Calculated properties

With r2SCAN and HSE06, we obtain for monoclinic La₄CuO₇ (lanthanum copper oxide) (C2/m, No. 12) a highest infrared-active longitudinal optical mode frequency of 605 cm⁻¹.
With DFT-r2SCAN, we obtain for SrCaZnP2 (Cmc21) a highest infrared-active longitudinal optical mode frequency of 334 cm⁻¹.
Calculations on cubic hafnium tungstate (HfW₂O₈) (P2₁3, No. 198) with DFT-r2SCAN yield a highest infrared-active longitudinal optical mode frequency of 1038 cm⁻¹.
Calculations on ZnInRhO4 (Imma) with DFT-r2SCAN yield a highest infrared-active longitudinal optical mode frequency of 640 cm⁻¹.
With DFT-r2SCAN, we obtain for rhombohedral octalithium stannate (Li₈SnO₆) (R3̄, No. 148) a highest infrared-active longitudinal optical mode frequency of 766 cm⁻¹.
Calculations on rhombohedral TbH₂Br (R3̄m, No. 166) with r2SCAN and r2SCAN+rVV10 yield a highest infrared-active longitudinal optical mode frequency of 1341 cm⁻¹.
Calculations on alumotantite (aluminum tantalate) with DFT-r2SCAN yield a highest infrared-active longitudinal optical mode frequency of 867 cm⁻¹.
With r2SCAN and r2SCAN+rVV10, we obtain for tetragonal silver cadmium iodide (I4̄2m, No. 121) a highest infrared-active longitudinal optical mode frequency of 153 cm⁻¹.